DFT results

compound & symmetry & functional & result \\
\hline
Fe1 Ga1 Ir1 & #189 & DFT-r2SCAN & unit cell volume 126.0 Å³; number of formula units Z 3 \\
Hg1 S2 Te2 Zn3 & #160 & DFT-PBEsol & cell volume (hexagonal axes) 595.5 Å³; number of formula units Z 3; volume per atom 24.81 Å³ \\
Fe4Ni & R-3m & EAM (force field) & unit-cell volume (hexagonal axes) 171.2 Å³; number of atoms in the cell 15 \\
S1 Se4 Sr5 & #139 & DFT-PBEsol & unit cell volume 584.6 Å³; number of formula units Z 2; volume per atom 29.23 Å³ \\
Cu3LaAs2 & P-3m1 & DFT (LDA) & cell volume 98.03 Å³; number of atoms in the cell 6; volume per atom 16.34 Å³ \\
Li2GeTe3 & Imm2 & DFT (LDA) & conventional cell volume 344.9 Å³; number of atoms in the cell 12; volume per atom 28.74 Å³ \\
As1 Li2 O4 Tl1 & #121 & DFT-PBEsol & volume of the unit cell (16 atoms) 211.4 Å³ \\
LiBeP & P63/mmc & DFT-PBEsol & cell volume V 81.64 Å³; number of atoms in the cell 6 \\
Br5 Cl1 Os1 & #2 & r2SCAN+rVV10 & cell volume V (14 atoms) 409.9 Å³ \\
Sc4N & P2/m & DFT-r2SCAN & unit cell volume (Z = 1) 98.70 Å³ \\
Br6 Ga1 Pd1 & #2 & DFT-PBEsol & unit-cell volume 201.9 Å³; number of atoms in the cell 8 \\
B2 Li1 Ru2 & #127 & AM05 & cell volume 94.15 Å³; number of atoms in the cell 10 \\
Ba1 Bi2 Pd2 & #123 & DFT-PBE & unit cell volume 141.5 Å³; number of formula units Z 1 \\
D019 Ti3In & #194 & optB86b-vdW & unit-cell volume (8 atoms) 141.6 Å³ \\
Mn2 Mo1 O7 Ti1 & #8 & MACE-MPA-0 (machine-learned potential) & conventional cell volume (Z = 2) 316.0 Å³ \\
Ag1 Zn4 & #12 & vdW-DF-cx & cell volume 141.9 Å³; number of formula units Z 2; volume per atom 14.19 Å³ \\
AlTi4N4 & P63/mmc & DFT-r2SCAN & unit-cell volume (Z = 4) 365.0 Å³ \\
In4 S1 Se3 & #6 & HSE06+D3(BJ) & cell volume V 220.9 Å³; number of formula units Z 1 \\
LaAgI4 & C2/m & r2SCAN+rVV10 & unit cell volume (Z = 2) 474.8 Å³ \\
As1 Ge1 La1 Ru2 & #107 & r2SCAN+SOC & unit cell volume (10 atoms) 187.3 Å³; volume per atom 18.73 Å³ \\
Br2 Cl4 K1 Mg1 Sb1 & #5 & r2SCAN+rVV10 & unit cell volume (18 atoms) 540.8 Å³; volume per atom 30.04 Å³ \\
Cd3 Sb2 & #224 & DFT-PBEsol & unit cell volume 301.4 Å³; number of atoms in the cell 10; volume per atom 30.14 Å³ \\
Al2 B2 Ba1 O7 & #155 & MACE-MPA-0 (machine-learned potential) & volume of the conventional unit cell (hexagonal axes, 36 atoms) 550.3 Å³ \\
TaNb3Bi4 & Pmm2 & MS2 & conventional cell volume 179.3 Å³; number of formula units Z 1 \\
Ge2 Pt1 & #191 & PET-OMAD-S (machine-learned potential) & conventional cell volume 49.97 Å³; number of formula units Z 1; volume per atom 16.66 Å³ \\
Mg5 Pd1 Sn1 & #123 & HISS & conventional cell volume 148.3 Å³; number of atoms in the cell 7; volume per atom 21.19 Å³ \\
Mo1 Ta3 W5 & #44 & MACE-MPA-0 (machine-learned potential) & volume of the unit cell 300.2 Å³; number of formula units Z 2 \\
Al2 La3 Si2 & #71 & DFT-PBEsol & volume of the conventional unit cell (14 atoms) 345.8 Å³ \\
Mn2B & I4/mcm & BLYP & unit-cell volume 109.6 Å³; number of atoms in the cell 12 \\
As1 Bi1 F6 & #146 & vdW-DF-cx & cell volume (hexagonal axes) 437.0 Å³; number of formula units Z 3 \\
Sn2SbAs3 & Imm2 & r2SCAN+rVV10 & conventional cell volume 294.7 Å³; number of formula units Z 2 \\
Ir1 P1 Te1 & #198 & DFT-HSE06 & unit cell volume (Z = 4) 218.9 Å³ \\